DFT (r2SCAN) predicts that HfRhSi in Pnma has a CIE L* of 76, an a* coordinate in CIELAB color space of 2, a b* (CIELAB color) of 6 and a C* (CIELAB color) of 6.
DFT (r2SCAN) gives Ga6HfSc in P4/mmm a CIE L* of 83, an a* coordinate in CIELAB color space of 0.00, a b* (CIELAB color) of -3 and a C* (CIELAB color) of 3.
DFT (r2SCAN) gives Sn2Au5Ag5 in C2/m a CIE L* of 89, an a* coordinate in CIELAB color space of 0.00, a b* (CIELAB color) of 6 and a C* (CIELAB color) of 6.
DFT (r2SCAN) gives Al5Mg3 in P6_3/mmc a CIE L* of 93, an a* coordinate in CIELAB color space of 1, a b* (CIELAB color) of 0.00 and a C* (CIELAB color) of 1.
DFT (r2SCAN) predicts that In2Pt9Hf in P4/mmm has a CIE L* of 83, an a* coordinate in CIELAB color space of -1, a b* (CIELAB color) of -1 and a C* (CIELAB color) of 1.
DFT (r2SCAN) gives MoWLaSi2C in Pmmm a CIE L* of 77, an a* coordinate in CIELAB color space of 1, a b* (CIELAB color) of 7 and a C* (CIELAB color) of 7.
DFT (r2SCAN) predicts that GaIn4Ba2Ge3 in P-4m2 has a CIE L* of 81, an a* coordinate in CIELAB color space of -1, a b* (CIELAB color) of 0.00 and a C* (CIELAB color) of 1.
r²SCAN+rVV10 gives La2Ge2Te in R-3m a CIE L* of 72, an a* coordinate in CIELAB color space of 8, a b* (CIELAB color) of 8 and a C* (CIELAB color) of 11.
DFT (r2SCAN) predicts that Ni2MgCe2 in P4/mbm has a CIE L* of 79, an a* coordinate in CIELAB color space of 1, a b* (CIELAB color) of 0.00 and a C* (CIELAB color) of 1.
DFT (r2SCAN) predicts that GaAu6Cu5 in P2/m has a CIE L* of 85, an a* coordinate in CIELAB color space of 3, a b* (CIELAB color) of 13 and a C* (CIELAB color) of 13.
DFT (r2SCAN) predicts that Pb5Ba3 in Cmcm has a CIE L* of 79, an a* coordinate in CIELAB color space of 0.00, a b* (CIELAB color) of 1 and a C* (CIELAB color) of 1.
DFT (r2SCAN) gives AuThSi in P-6m2 a CIE L* of 73, an a* coordinate in CIELAB color space of -2, a b* (CIELAB color) of 2 and a C* (CIELAB color) of 3.